DFT results

| compound | space group | method | remark | result |
|---|---|---|---|---|
| NbNiLaCaO6 | P-1 | a learned potential, harmonic, on a structure that the potential relaxed and DFT didn't | - | upper-to-lower edge frequency ratio of the lowest phonon band gap (machine-learning potential, 1 if no gap) 1.03; MLIP zero-point energy E_ZPE 61.7 meV per atom; vibrational contribution to the entropy at T = 298 K (ML potential) 205 J/(mol K) |
| Ag2Pd5Mg | I4/mmm | r2SCAN meta-GGA | - | distance to the convex hull 7 meV per atom; crystal binding energy relative to isolated atoms 3.76 eV per atom; DOS at EF 0.71 per eV per atom; band value of the electronic specific heat coefficient 13.44 mJ/(mol K²); volumetric mass density 10.28 g cm⁻³ |
| AgPd | P63/mmc | r2SCAN, quasi-harmonic to first order, at constant pressure, with the electrons' part, if any | - | r2SCAN isobaric heat capacity at 300 K 50.4 J/(mol K) |
| ZnLa2P4 | P-4m2 | r2SCAN meta-GGA | - | distance to the convex hull 162 meV per atom; crystal binding energy relative to isolated atoms 4.29 eV per atom; DOS at EF 0.21 per eV per atom; band value of the electronic specific heat coefficient 3.50 mJ/(mol K²); volumetric mass density 5.08 g cm⁻³ |
| MnTi2S6 | C2/m | r2SCAN+rVV10, harmonic, at constant volume | - | r²SCAN-calculated harmonic lattice heat capacity Cv at 298 K 198.9 J/(mol K) |
| IrLi2Na3O6 | C2/m | r2SCAN meta-GGA | - | distance to the convex hull 12 meV per atom; crystal binding energy relative to isolated atoms 4.06 eV per atom; DOS at EF 0.43 per eV per atom; band value of the electronic specific heat coefficient 12.1 mJ/(mol K²); volumetric mass density 4.96 g cm⁻³; formation energy E_f calculated with spin–orbit coupling (SOC) -1.524 eV per atom |
| AuSrSi | P213 | r2SCAN meta-GGA | - | distance to the convex hull 43 meV per atom; crystal binding energy relative to isolated atoms 3.98 eV per atom; DOS at EF 0.20 per eV per atom; band value of the electronic specific heat coefficient 1.44 mJ/(mol K²); volumetric mass density 7.10 g cm⁻³; formation energy E_f calculated with spin–orbit coupling (SOC) -0.706 eV per atom |
| double perovskite DySr2SbO6 | - | r2SCAN meta-GGA | - | heat capacity at 50 K and constant volume 41 J/(mol K); heat capacity at 100 K and constant volume 100 J/(mol K); heat capacity at 200 K and constant volume 168 J/(mol K); heat capacity at 298 K and constant volume 202 J/(mol K); heat capacity at 600 K and constant volume 235 J/(mol K); heat capacity at 1000 K and constant volume 244 J/(mol K) |
| a-Si0.56Al0.44O1.78 | - | r2SCAN+rVV10 | a learned potential made the glass | vibrational contribution to the entropy at 300 K 1.68 k_B per atom; zero-point energy (ZPE) 99.0 meV per atom |
| AuInS | P21/c | r2SCAN meta-GGA | - | entropy of lattice vibrations at 50 K 20.1 J/(mol K); entropy of lattice vibrations at 100 K 47.1 J/(mol K); entropy of lattice vibrations at 200 K 87.6 J/(mol K); entropy of lattice vibrations at 298 K 114.9 J/(mol K); entropy of lattice vibrations at 600 K 165.6 J/(mol K); entropy of lattice vibrations at 1000 K 203.4 J/(mol K) |
| MgCaBaSb2 | Cmc21 | r2SCAN+rVV10 | - | heat capacity at 50 K and constant volume 54.0 J/(mol K); heat capacity at 100 K and constant volume 92.5 J/(mol K); heat capacity at 200 K and constant volume 114.5 J/(mol K); heat capacity at 298 K and constant volume 120.0 J/(mol K); heat capacity at 600 K and constant volume 123.5 J/(mol K); heat capacity at 1000 K and constant volume 124.5 J/(mol K) |
| VFe6Sn | P4/mmm | r2SCAN meta-GGA | - | distance to the convex hull 86 meV per atom; crystal binding energy relative to isolated atoms 4.48 eV per atom; DOS at EF 0.70 per eV per atom; band value of the electronic specific heat coefficient 13.28 mJ/(mol K²); volumetric mass density 8.09 g cm⁻³; formation energy E_f calculated with spin–orbit coupling (SOC) 0.013 eV per atom |
| ReAgO4 | I41/a | r2SCAN meta-GGA | - | heat capacity at 50 K and constant volume 41.4 J/(mol K); heat capacity at 100 K and constant volume 69.6 J/(mol K); heat capacity at 200 K and constant volume 99.0 J/(mol K); heat capacity at 298 K and constant volume 114.6 J/(mol K); heat capacity at 600 K and constant volume 136.2 J/(mol K); heat capacity at 1000 K and constant volume 144.6 J/(mol K) |
| KNaO | P4/nmm | r2SCAN meta-GGA | - | entropy of lattice vibrations at 50 K 8.4 J/(mol K); entropy of lattice vibrations at 100 K 27.6 J/(mol K); entropy of lattice vibrations at 200 K 63.3 J/(mol K); entropy of lattice vibrations at 298 K 89.4 J/(mol K); entropy of lattice vibrations at 600 K 138.9 J/(mol K); entropy of lattice vibrations at 1000 K 176.7 J/(mol K) |
| WMoSi | Pmmn | PBEsol+DMFT | - | Sommerfeld constant 4.014 mJ/(mol K²) |
| PdPt2Se4 | Fd-3m | r2SCAN meta-GGA | - | distance to the convex hull 21 meV per atom; crystal binding energy relative to isolated atoms 4.05 eV per atom; DOS at EF 0.18 per eV per atom; band value of the electronic specific heat coefficient 2.94 mJ/(mol K²); volumetric mass density 9.18 g cm⁻³; formation energy E_f calculated with spin–orbit coupling (SOC) -0.391 eV per atom |